Calculated properties

rutile ruthenium dioxide by r2SCAN => spin moment of Ru 0.75 μB